Formula  Symmetry  Functional  Result
Hf3GeO8  Pmmm  PET-MAD-S 1.6 (machine-learned potential)  cell volume (12 atoms) 141.5 Å³
La2AsN  P4/mmm  r2SCAN  unit-cell volume 98.73 Å³; number of atoms in the cell 4; volume per atom 24.68 Å³